{"compound": "poitevinite (CuSO4·H2O)", "method": "r2SCAN+U+rVV10", "volume of the unit cell (Z = 2) [Å³]": 171.9}
{"compound": "LiVRhTl", "space_group": "F-43m, No. 216", "method": "r²SCAN", "volume of the unit cell (Z = 4) [Å³]": 243.5}
{"compound": "Ca4Pd3PtZn2", "space_group": "C2, No. 5", "method": "GGA-PBEsol", "volume of the unit cell (Z = 2) [Å³]": 412.0}
{"compound": "LaAlN2", "space_group": "P2_12_12_1, No. 19", "method": "GGA-PBEsol", "volume of the unit cell (16 atoms) [Å³]": 231.5}
{"compound": "Mg2Ni2Nb2O9", "space_group": "P-3c1, No. 165", "method": "PBE+U", "volume of the unit cell [Å³]": 330.6, "number of atoms in the cell": 30}
{"compound": "Pu2Al3Si4", "space_group": "Cmce, No. 64", "method": "r²SCAN", "volume of the unit cell (36 atoms) [Å³]": 648.4, "volume per atom [Å³]": 18.01}
{"compound": "Sr2CN2BrI", "space_group": "Cm, No. 8", "method": "LAK", "volume of the unit cell (14 atoms) [Å³]": 367.4}
{"compound": "Ba2Bi2CuMgF14", "space_group": "C2/c, No. 15", "method": "r²SCAN", "volume of the unit cell [Å³]": 1213, "number of atoms in the cell": 80, "volume per atom [Å³]": 15.16}
{"compound": "TiMoCoPt", "space_group": "F-43m, No. 216", "method": "GGA-PBE", "remark": "not the ground state", "volume of the unit cell [Å³]": 227.4, "number of atoms in the cell": 16}
{"compound": "La3Co2Ga3", "space_group": "C2/m, No. 12", "method": "r²SCAN", "volume of the unit cell (16 atoms) [Å³]": 349.8}
{"compound": "Ag2SnCl6", "space_group": "R-3", "method": "vdW-DF3-opt1", "volume of the unit cell (hexagonal axes, Z = 3) [Å³]": 631.8}
{"compound": "α-tin monoxide", "space_group": "P4/nmm, No. 129", "method": "DFT-LDA", "volume of the unit cell [Å³]": 67.69, "number of formula units Z": 2}
{"compound": "Na2NiO3", "space_group": "C2/m, No. 12", "method": "r²SCAN", "volume of the unit cell [Å³]": 239.0, "number of formula units Z": 4}
{"compound": "NaLiNb2O6", "space_group": "R3", "method": "SevenNet-0 (machine-learned potential)", "volume of the unit cell (hexagonal axes) [Å³]": 360.0, "number of formula units Z": 3, "volume per atom [Å³]": 12.00}
{"compound": "Ca3AsSb", "space_group": "Pm-3m", "method": "PET-OMat-S (machine-learned potential)", "volume of the unit cell [Å³]": 166.0, "number of formula units Z": 1}
{"compound": "Hf3Ti2N6", "space_group": "R-3m, No. 166", "method": "GGA-PBEsol", "volume of the unit cell (hexagonal axes, Z = 3) [Å³]": 381.8, "volume per atom [Å³]": 11.57}
{"compound": "IBr3", "space_group": "P-1, No. 2", "method": "SCAN+rVV10", "volume of the unit cell [Å³]": 273.9, "number of formula units Z": 2, "volume per atom [Å³]": 34.24}
{"compound": "Ho6OsAu2", "space_group": "P-62m, No. 189", "method": "r²SCAN", "volume of the unit cell [Å³]": 224.3, "number of formula units Z": 1}
{"compound": "TaIr4Si", "space_group": "P21/m", "method": "r²SCAN", "volume of the unit cell [Å³]": 349.4, "number of formula units Z": 4, "volume per atom [Å³]": 14.56}
{"compound": "Ga4SnSb2Te", "space_group": "I-4", "method": "r²SCAN", "volume of the unit cell (16 atoms) [Å³]": 470.2}
{"compound": "CrCo5", "space_group": "P-62m, No. 189", "method": "SevenNet-l3i5 (machine-learned potential)", "volume of the unit cell (Z = 1) [Å³]": 63.53}
{"compound": "BaPb2V6O18", "space_group": "C2, No. 5", "method": "HISS", "volume of the unit cell (54 atoms) [Å³]": 815.9}
{"compound": "scheelite hafnium germanate", "method": "r²SCAN", "volume of the unit cell (24 atoms) [Å³]": 247.9}
{"compound": "PbZn2SeTe2", "space_group": "Cm", "method": "MACE-MPA-0 (machine-learned potential)", "volume of the unit cell [Å³]": 390.0, "number of formula units Z": 2}
{"compound": "Ba2HfTiO6", "space_group": "P4/mmm, No. 123", "method": "r²SCAN", "volume of the unit cell [Å³]": 136.4, "number of formula units Z": 1, "volume per atom [Å³]": 13.64}
{"compound": "Nb3V2GeSi2", "space_group": "Cmcm", "method": "r²SCAN", "volume of the unit cell [Å³]": 478.1, "number of formula units Z": 4}
{"compound": "SiSn", "space_group": "Pnnm", "method": "GFN1-xTB (tight binding)", "volume of the unit cell [Å³]": 217.0, "number of formula units Z": 4, "volume per atom [Å³]": 27.13}
{"compound": "Sr4BrCl7", "space_group": "P-43m", "method": "GGA-PBEsol", "volume of the unit cell (12 atoms) [Å³]": 337.1}
{"compound": "C8H12Br4", "space_group": "P21/c", "method": "r2SCAN+rVV10", "volume of the unit cell [Å³]": 563.0, "number of atoms in the cell": 48, "volume per atom [Å³]": 11.73}
{"compound": "Na2YScTe4", "space_group": "P2/m", "method": "HSE", "volume of the unit cell (8 atoms) [Å³]": 242.7, "volume per atom [Å³]": 30.34}
{"compound": "K2NaAcBr6", "space_group": "P2_1/c, No. 14", "method": "r2SCAN+rVV10", "volume of the unit cell [Å³]": 693.0, "number of atoms in the cell": 20}
{"compound": "CdBe7S5Se3", "space_group": "P3m1, No. 156", "method": "GAM", "volume of the unit cell (16 atoms) [Å³]": 278.4}